When SbSe in P-3m1 is calculated with r²SCAN+rVV10, the interband ε2 (0.5 eV) is 13, the interband ε2 (0.75 eV) is 14, the interband ε2 (1 eV) is 14, the interband ε2 (1.25 eV) is 17, the interband ε2 (1.5 eV) is 19 and the interband ε2 (2 eV) is 31.

We ran r2SCAN meta-GGA on Al2SiS in I-42d (remark: without LO-TO splitting) and found that its highest zone-center phonon is 478 cm-1.

We ran r2SCAN meta-GGA on Nb₄Ir₅Sb₅ in No. 82 and found that its electron density of states mass is 1.0 m_e, its effective density of conduction states at 300 K is 2.6e+19 per cm³, its distance to the next conduction band is 0.55 eV, its hole mass is 0.99 m_e, its hole density of states mass is 2.7 m_e and its effective density of valence states at 300 K is 1.1e+20 per cm³.

We ran r2SCAN meta-GGA on β-Sn₂P₂O₇ and found that its bulk over shear modulus is 1.23, its longitudinal sound speed is 3.02 km/s, its transverse sound speed is 1.88 km/s, its mean sound speed is 2.08 km/s, its Debye temperature is 247 K and its minimum lattice thermal conductivity is 0.60 W/(m K).

We ran r2SCAN meta-GGA on Ta₃B₄ in No. 71 and found that its interband ε2 (0.5 eV) is 57, its interband ε2 (0.75 eV) is 41, its interband ε2 (1 eV) is 34, its interband ε2 (1.25 eV) is 26, its interband ε2 (1.5 eV) is 22 and its interband ε2 (2 eV) is 18.

We ran r2SCAN meta-GGA on Sc₅Sn₂ in No. 15 and found that its volume is 23.3 Å³/atom.

We ran r²SCAN+rVV10 on Ca₂MgCl₆ in No. 12 and found that its hole density of states mass is 2.4 m_e, its effective density of valence states at 300 K is 9.2e+19 per cm³ and its distance to the next valence band is 0.14 eV.

We ran SevenNet-l3i5 (machine-learned potential) on Y₅PtS₄ in No. 139 and found that its shear modulus (Hill average) is 29.33 GPa, its Young's modulus (Hill average) is 79.40 GPa, its elastic constant C11 is 129.9 GPa, its elastic constant C12 is 104.8 GPa, its elastic constant C13 is 41.66 GPa and its elastic constant C33 is 178.6 GPa.

When PdAgAu₂ in No. 123 is calculated with r2SCAN meta-GGA, the field gradient Vzz (Ag) is -2.48 ×10²¹ V/m² and the field gradient's asymmetry (Ag) is 0.00.

We ran r²SCAN+U+rVV10 on Rb₂AgFeBr₆ in No. 225 and found that its distance to the next valence band of its spin is 0.73 eV.

We ran PET-OMat-S (machine-learned potential) on MnFeSi in P-62m (remark: without LO-TO splitting) and found that its highest zone-center phonon is 442 cm-1.

We ran r2SCAN meta-GGA on Sc₃PtC₄ in No. 71 and found that its field gradient Vzz (C) is -1.60 ×10²¹ V/m².

We ran r²SCAN with HSE06 band edges on a Ga vacancy defect in InGaN₂ in No. 122 and found that its zero phonon line (electron capture at charge +2) is 0.87 eV and its relaxation energy (electron capture at charge +2) is 0.98 eV.

When Sc₃Ga₃Al in No. 63 is calculated with phonons alone in r²SCAN, at 300 K, the mean free path of electrons at 300 K in r2SCAN is 4.5 nm.

When a neutral Na vacancy defect in Rb₂NaP in No. 194 (32-atom cell, from the pure elements) is calculated with r2SCAN meta-GGA, the formation energy is 1.22 eV.

When NiRhPt in No. 8 is calculated with r2SCAN meta-GGA, the magnetisation is 0.58 T and the spin polarisation at Fermi level is -32 %.